KAsF6 (R-3) was studied in DFT (LDA), where its unit cell volume (hexagonal axes) equals 295.2 Å³ and its number of formula units Z equals 3.
Within r²SCAN+rVV10, Mg4InPSe4 (P3m1) is found to have a volume of the unit cell of 214.2 Å³ and a number of atoms in the cell of 10.
Within r²SCAN+U, MnHfF6 (Pmn21) is found to have a volume of the conventional unit cell (16 atoms) of 178.2 Å³.
TaV (Pm-3m) was studied in PET-OMat-S (machine-learned potential), where its unit cell volume equals 31.86 Å³ and its number of formula units Z equals 1.